At the r2SCAN+U level, YCoB5O10 (P21/c, #14) shows a unit-cell volume (68 atoms) of 606.6 Å³.
According to r2SCAN meta-GGA, SiGe (Pmm2) has a unit cell volume of 170.8 Å³ and a number of formula units Z of 4.
At the SevenNet-l3i5 (machine-learned potential) level, Y3GaO6 (R3, #146) shows a volume of the unit cell (hexagonal axes, Z = 3) of 406.1 Å³.
At the Stillinger-Weber (force field) level, wurtzite cadmium sulfide shows a unit-cell volume (Z = 2) of 99.32 Å³.
At the vdW-DF2 level, V5InB2 (Immm, #71) shows a volume of the unit cell of 218.7 Å³ and a number of formula units Z of 2.
According to DFT-LDA, Sn4SeS3Te4 (Cm, #8) (remark: doubtful: it relaxed to a cell whose proportions differ from the given one's by over 8%) has a cell volume V (24 atoms) of 638.9 Å³.
At the SevenNet-l3i5 (machine-learned potential) level, ordered Ta1.5Nb0.5O5 (Pm, #6) shows a unit cell volume (14 atoms) of 199.1 Å³.
At the DFT (PBEsol) level, Cu8Zn4Al7Ga (Fmm2, #42) shows a volume of the unit cell of 1145 Å³ and a number of formula units Z of 4.
According to DFT (PBEsol), Ta2MnVPt4 (Cmmm, #65) has a cell volume of 236.2 Å³, a number of atoms in the cell of 16 and a volume per atom of 14.76 Å³.
According to r2SCAN meta-GGA, Ti8AlC4 (I4/m, #87) has a cell volume V of 349.2 Å³, a number of formula units Z of 2 and a volume per atom of 13.43 Å³.
According to r2SCAN meta-GGA, La2Mo2Si2C (C2/m, #12) has a unit cell volume of 273.4 Å³ and a number of formula units Z of 2.
According to DFT (PBE), CaRu6B4 (P-6m2, #187) has a conventional cell volume of 129.6 Å³ and a number of atoms in the cell of 11.
At the r2SCAN+D3(BJ) level, CdThF6 (Fm-3m, #225) shows a unit-cell volume of 705.1 Å³, a number of formula units Z of 4 and a volume per atom of 22.04 Å³.
According to PET-OMat-S (machine-learned potential), Mg2GeSiN4 (I-4, #82) has a unit cell volume (16 atoms) of 182.9 Å³ and a volume per atom of 11.43 Å³.
According to PET-OMat-S+D3(BJ) (machine-learned potential), InAlSn2O6 (R3, #146) has a volume of the conventional unit cell (hexagonal axes) of 375.1 Å³, a number of formula units Z of 3 and a volume per atom of 12.50 Å³.
At the r2SCAN meta-GGA level, CdSbP (C2) shows a cell volume (12 atoms) of 323.1 Å³.